{"formula": "kesterite-type ZnCu2GeS4", "xc": "r²SCAN-L", "volume of the unit cell [Å³]": 299.2, "number of atoms in the cell": 16}
{"formula": "Cs3H2F", "sg": "Cmmm", "xc": "WC", "volume of the unit cell [Å³]": 684.2, "number of atoms in the cell": 24}
{"formula": "Al2In4AsSb5", "sg": "P3m1", "xc": "AM05", "volume of the unit cell (Z = 1) [Å³]": 382.7}
{"formula": "CuNi15Sb4", "sg": "P4/mmm", "xc": "r²SCAN", "volume of the unit cell (Z = 1) [Å³]": 244.0, "volume per atom [Å³]": 12.20}
{"formula": "SrO2", "sg": "P1", "xc": "r²SCAN", "volume of the unit cell [Å³]": 183.4, "number of formula units Z": 4, "volume per atom [Å³]": 15.28}
{"formula": "Al2Au2Ce", "sg": "P4/nmm", "xc": "r²SCAN", "volume of the unit cell [Å³]": 204.0, "number of formula units Z": 2, "volume per atom [Å³]": 20.40}
{"formula": "La4N2S3", "sg": "Pnnm", "xc": "r²SCAN", "volume of the unit cell (18 atoms) [Å³]": 430.2}
{"formula": "BiNb3Ta2", "sg": "Amm2", "xc": "SevenNet-l3i5 (machine-learned potential)", "remark": "doubtful: it relaxed to a cell whose proportions differ from the given one's by over 8%", "volume of the unit cell [Å³]": 231.4, "number of atoms in the cell": 12}